DFT results

| crystal | symmetry | system | theory | remark | result | expt. |
|---|---|---|---|---|---|---|
| At4PbSn | P2/m, #10 | - | HSE06 | - | computed band gap 1.8 eV | - |
| AgS7SiSm3 | P63, #173 | - | r2SCAN | - | rms displacement at 298 K (S, c) 0.087 Å; rms displacement at 298 K (S, perpendicular to c) 0.089 Å | - |
| lacunar spinel GaS8V4 | F-43m, #216 | - | r2SCAN+D4 | - | net moment 0.4 μB per atom | saturation moment per atom = 0.062 μB |
| GeO6Si2 | P212121, #19 | - | r2SCAN | - | volume 15 Å³ per atom | - |
| In2SiTe | I-42d, #122 | - | r2SCAN+rVV10 | - | bulk over shear modulus 2.18; longitudinal sound speed 3.92 km/s; transverse sound speed 2.09 km/s; mean sound speed 2.33 km/s; Debye temperature 220 K; minimum lattice thermal conductivity 0.45 W/(m K) | - |
| S3Se3Sn2Zr | P3m1, #156 | +1% biaxial strain in the (0001) plane, other dimensions held | HSE06+D3(BJ) | without LO-TO splitting | top optical phonon 340 cm⁻¹ | - |
| Li2SrCl4 | I-4 | - | r2SCAN | - | energy of formation -2.3 eV per atom | - |
| MgP2O6 | C2/c | C on O's site, site 8f at 0.08 0.11 0.15, in the growth that favours it most | r2SCAN with HSE06 band edges | - | formation energy with Fermi level in mid gap 3.79 eV | - |
| Sr5Al2As6 | Pbam | - | r2SCAN+rVV10 | - | highest phonon frequency 351 cm-1; mean phonon frequency 150 cm-1; Debye temperature of the mean phonon frequency 288 K; widest phonon gap 30 cm-1; zero point energy 27.9 meV/atom; isochoric specific heat at 298 K 0.327 J/(g K) | - |
| (GaxAl1−x)2Se3 (x = 0.75) | Cc, #9 | statistically disordered mixed crystal | HSE06 | - | computed band gap 2.3 eV | - |
| L12 CrPt3 | - | +1.5% biaxial strain in the (001) plane | PBEsol | - | density of states within about 0.2 eV of the Fermi level 1.213 states/eV per atom; mean Fermi velocity 2.905 10⁵ m/s; spin polarisation near the Fermi level 57.84 %; largest spin moment on one atom 2.709 μB; energy relative to the unstrained cell 7.079 meV/atom; mean in-plane stress, positive in tension 5.005 GPa | unstrained CrPt3 (Pm-3m): ordered moment = 2.22 μB (for Cr, 300 K, ordered alloy) |
| Sn2P2S6 | P21/c | 119Sn Mössbauer spectrum | r2SCAN | - | isomer shift against CaSnO3 or SnO2 (Sn) 3.83 mm/s; quadrupole splitting (Sn) 0.88 mm/s; field gradient Vzz (Sn) -10.1 ×10²¹ V/m²; field gradient's asymmetry (Sn) 0.55 | - |
| Ga2MgSrZn | I-4m2, #119 | - | r2SCAN | - | elastic constant (C11) 99.2 GPa; elastic constant (C12) 18.3 GPa; elastic constant (C13) 33.3 GPa; elastic constant (C33) 92.8 GPa; elastic constant (C44) 40.9 GPa; elastic constant (C66) 33.0 GPa | - |
| Al0.25Ga0.75As0.125P0.875/GaP on GaP(110) | - | - | HSE06 + SOC | - | electron barrier from the first layer into the second 0.161 eV; hole barrier from the first layer into the second -0.021 eV; computed first layer's gap 2.078 eV; computed second layer's gap 2.218 eV | - |
| Au2Ge2Sr | I4/mmm, #139 | - | r2SCAN | - | mean Bader basin volume (Sr) 18.8 Å³; mean Bader basin volume (Au) 24.3 Å³; mean Bader basin volume (Ge) 19.9 Å³ | - |
| pyrochlore Ho2O7Ru2 | - | - | r2SCAN shifted to the HSE06 gap | - | direct absorption at 589 nm 9.9 per μm; efficiency of an ideal solar cell 0.5 μm thick by direct absorption 21.3 % | - |
| NiTiZn | Cmcm, #63 | - | r2SCAN | - | bulk modulus 155 GPa | - |
| amorphous Zn0.6Al0.4O1.2 on GaN | - | - | r2SCAN with hybrid band edges | a learned potential made the glass | hole barrier 1.052 eV | - |
| Sc12Ni5Ga | Immm | - | r2SCAN | - | mean Bader charge (Sc) 1.13 e; mean Bader charge (Ni) -2.19 e; mean Bader charge (Ga) -2.59 e | - |
| BeZnSn2As4 | I-4 | - | revTPSS | doubtful: it includes the strain energy of another functional's geometry | energy of formation -0.2 eV per atom | - |
| AuCdY2 | Fm-3m, #225 | - | r2SCAN | - | volume 24 Å³ per atom | - |
| MgSnSb2 | I-42d | electrons | HSE06 + SOC | - | Seebeck coefficient at 600 K (doping 1e+18 per cm³) -439 μV/K; Seebeck coefficient at 600 K (doping 1e+19 per cm³) -281 μV/K; Seebeck coefficient at 600 K (doping 1e+20 per cm³) -174 μV/K; Seebeck coefficient at 600 K (doping 1e+21 per cm³) -75 μV/K | - |
| ScIr on O-terminated diamond(001) | - | - | r2SCAN with HSE06 band edges | this method failed its lab check | electron barrier 4.35 eV; hole barrier 0.94 eV | - |
| RhRuSbZn | F-43m, #216 | - | r2SCAN | - | wavelength (dip in reflectance) 460 nm; reflectance (dip in reflectance) 41 % | - |
| alpha-quartz O2Si | - | C dopant on an O site (C(O)) | r2SCAN | - | transition level above valence band (+2/0) 0.99 eV; transition level above valence band (0/-1) 4.23 eV; transition level above valence band (-1/-2) 4.89 eV | - |
| amorphous germanium-antimony-tellurium (14 at.% Ge, 5 at.% Sb and 81 at.% Te) | - | - | r2SCAN+rVV10 | a learned potential made the glass; its conductivities tend to be high | Cahill-Pohl minimum thermal conductivity at 300 K 0.23 W/(m K); Cahill-Pohl minimum thermal conductivity at high temperature 0.23 W/(m K); longitudinal speed of sound 2.17 km/s; transverse speed of sound 1.19 km/s | - |
| amorphous Al42Zr26Si25Ti7 oxide | - | - | r2SCAN with HSE06's shift | a learned potential made the glass | computed Tauc gap 4.690 eV; refractive index at 633 nm 1.803 | - |
| Hf6N | P-31m, #162 | - | r2SCAN | - | percent change of axes for 1 percent of volume (a) 0.34; percent change of axes for 1 percent of volume (c) 0.31 | - |
| SiSrZn | P63/mmc, #194 | - | r2SCAN | - | plasma energy (a) 2.0 eV; plasma energy (c) 0.92 eV | - |
| Al5Ru3Ti | Imm2, #44 | - | MS2 | - | computed band gap 0.0 eV | - |
| MnZn3 | P63/mmc, #194 | - | r2SCAN | - | resistivity times mean free path along worst axis 10.3 ×10⁻¹⁶ Ω m²; spin polarisation of current 51 % | - |
| K2Pt(CN)4 | Pccn | - | r2SCAN | - | mean electron mass 0.76 electron masses | - |